formula, space group, functional, result
AgCr2Cs3O8, "P-3m1, #164", DFT-r2SCAN, cell volume (14 atoms) 265.3 Å³
gallium(III) sulfide, "R-3m, #166", r²SCAN+D4, "cell volume (hexagonal axes, 15 atoms) 283.2 Å³"